Simulation summary

We ran r²SCAN+rVV10 on C2H10N2Nd2O16S4 in P-1 and found that its bulk elastic modulus is 48 GPa.
When hexagonal CaFeOS in P6_3mc is calculated with r2SCAN, the single-crystal elastic constant C11 is 127 GPa, the single-crystal elastic constant C12 is 56.5 GPa, the single-crystal elastic constant C13 is 58.3 GPa, the single-crystal elastic constant C33 is 101 GPa and the single-crystal elastic constant C44 is 33.5 GPa.
We ran r²SCAN+rVV10 on tetragonal Y5AlTe4 in I4/m (remark: metallic, and in good metals electrons carry most of the heat) and found that its Pugh's ductility index (B/G) is 1.73, its longitudinal sound velocity vL is 4.42 km s⁻¹, its transverse acoustic velocity is 2.53 km s⁻¹, its vm is 2.81 km s⁻¹, its ΘD is 272 K and its minimum lattice thermal conductivity is 0.56 W/m-K.
We ran r²SCAN+rVV10 on Cu3P4S3I3 in Pnma and found that its calculated direct band gap is 1.61 eV and its calculated band gap with SOC is 1.53 eV.
We ran r²SCAN+rVV10 on orthorhombic Pb3O2I2 in Pnma and found that its occupation n_5p per I atom is 5.3 and its normalized first moment of the occupied I 5p projected density of states about the VBM is -1.61 eV.
We ran HSE06 on a native lead interstitial in macedonite (lead titanate) (remark: further charges may be stable) and found that its ZPL (e⁻ capture at q = +3) is 1.76 eV, its Franck-Condon shift dFC for capture of an electron by a center of charge +3 is 0.48 eV, its peak emission energy Eem for electron capture at charge +3 (if radiative) is 1.28 eV and its spectral width of the emission at T = 300 K (e⁻ capture, initial q = +3) is 0.50 eV.
When cubic Cs2TlMnBr6 in Fm-3m is calculated with r²SCAN+U+rVV10, the ΔHf is -1.44 eV/atom.
When rhombohedral Ti4V(PO4)6 in R-3 is calculated with r²SCAN+U, the energy above the convex hull is 0.0 meV/atom and the crystal density is 3.06 g/cm3.